Calculated properties

PBEsol gives TaTi3CN in Imm2 a conventional cell volume of 155.4 Å³ and a number of atoms in the cell of 12. HSE06 gives CaZrGeO<sub>5</sub> in P-1 a conventional cell volume (16 atoms) of 213.6 Å³ and a volume per atom of 13.35 Å³. HSE06 predicts that SrAgSi3 in I4mm has a conventional cell volume of 197.5 Å³, a number of formula units Z of 2 and a volume per atom of 19.75 Å³. BEEF-vdW gives Cu<sub>3</sub>AlTe<sub>4</sub> in I-42m a conventional cell volume (16 atoms) of 441.6 Å³. r²SCAN+rVV10 predicts that PaTe<sub>2</sub>At<sub>2</sub> in C2/m has a conventional cell volume of 803.0 Å³ and a number of formula units Z of 4. r²SCAN+rVV10 predicts that wurtz-stannite Li<sub>2</sub>CdSiS<sub>4</sub> has a conventional cell volume (16 atoms) of 325.4 Å³ and a volume per atom of 20.34 Å³. PBE predicts that LiTe<sub>2</sub> in Pa-3 has a conventional cell volume of 334.8 Å³, a number of atoms in the cell of 12 and a volume per atom of 27.90 Å³. r2SCAN gives Ti<sub>2</sub>Ta<sub>2</sub>C<sub>3</sub> in C2/m a conventional cell volume of 168.6 Å³ and a number of formula units Z of 2. PET-MAD-S 1.6 (machine-learned potential) predicts that Pd2CuSn in Pmma has a conventional cell volume of 247.7 Å³, a number of formula units Z of 4 and a volume per atom of 15.48 Å³. HSE06 gives K2AgBr5 in I4mm a conventional cell volume of 543.2 Å³ and a number of atoms in the cell of 16. HSE06 gives Cd<sub>4</sub>As<sub>3</sub>P<sub>5</sub> in P1 a conventional cell volume of 299.6 Å³, a number of formula units Z of 1 and a volume per atom of 24.97 Å³. PBE predicts that Ta<sub>2</sub>V<sub>2</sub>CN<sub>3</sub> in Fmm2 has a conventional cell volume of 321.0 Å³ and a number of atoms in the cell of 32. BEEF-vdW predicts that InAl<sub>3</sub>Sb<sub>4</sub> in P-43m has a conventional cell volume of 256.4 Å³ and a number of formula units Z of 1. r²SCAN+rVV10 gives spinel MnRh<sub>2</sub>O<sub>4</sub> a conventional cell volume of 632.2 Å³ and a number of formula units Z of 8. PBE+D3(BJ) gives InB3N4 in P-43m a conventional cell volume (Z = 1) of 64.22 Å³. r2SCAN gives KAu<sub>3</sub>In<sub>4</sub> in P4/mmm a conventional cell volume of 200.8 Å³ and a number of atoms in the cell of 8. r2SCAN predicts that SnGeSi<sub>2</sub>O<sub>8</sub> in Pmmm has a conventional cell volume of 112.2 Å³ and a number of formula units Z of 1. r2SCAN predicts that Pb3Mg3S2Se4 in Cm has a conventional cell volume of 727.9 Å³ and a number of formula units Z of 2. r²SCAN+U predicts that Ni<sub>3</sub>Cr<sub>2</sub>O<sub>8</sub> in C222<sub>1</sub> has a conventional cell volume (52 atoms) of 544.4 Å³. PET-OMat-S (machine-learned potential) gives Sr<sub>2</sub>BeAs<sub>2</sub> in Cmc2<sub>1</sub> a conventional cell volume of 539.3 Å³ and a number of atoms in the cell of 20. BEEF-vdW predicts that TiNi2Al9 in P-1 has a conventional cell volume (Z = 1) of 178.6 Å³ and a volume per atom of 14.88 Å³. MS-B86bl predicts that TaFeIr<sub>2</sub> in I-4m2 (remark: not the ground state) has a conventional cell volume of 113.9 Å³, a number of atoms in the cell of 8 and a volume per atom of 14.24 Å³. MACE-MPA-0 (machine-learned potential) gives W<sub>2</sub>Nb in Cmmm a conventional cell volume of 200.1 Å³ and a number of formula units Z of 4. r2SCAN gives ZrMoN<sub>2</sub> in R-3m a conventional cell volume (hexagonal axes) of 132.7 Å³, a number of formula units Z of 3 and a volume per atom of 11.06 Å³. PET-MAD-S 1.6 (machine-learned potential) predicts that TaZr<sub>3</sub>Si<sub>3</sub>Ge in Pm has a conventional cell volume of 137.5 Å³ and a number of atoms in the cell of 8. PBEsol predicts that Ca<sub>3</sub>Mg in P-6m2 has a conventional cell volume (4 atoms) of 145.4 Å³. LAK predicts that LaSb2O4Cl in P4/mmm has a conventional cell volume of 138.6 Å³ and a number of formula units Z of 1. TM predicts that CsCdInBr<sub>2</sub>Cl<sub>4</sub> in C2 has a conventional cell volume of 624.7 Å³ and a number of formula units Z of 2. r2SCAN predicts that ThCuBe in P6<sub>3</sub>/mmc has a conventional cell volume (6 atoms) of 111.3 Å³. HSE06 predicts that Sr<sub>2</sub>CrTaO<sub>6</sub> in I4/m (remark: not the ground state) has a conventional cell volume of 244.2 Å³ and a number of formula units Z of 2. PET-OMAD-S (machine-learned potential) predicts that SnSi<sub>6</sub>C in Cm has a conventional cell volume of 292.8 Å³ and a number of formula units Z of 2. PBEsol gives Zr<sub>4</sub>VCr<sub>3</sub>Ge<sub>4</sub> in C2/m (remark: doubtful) a conventional cell volume of 385.5 Å³ and a number of atoms in the cell of 24.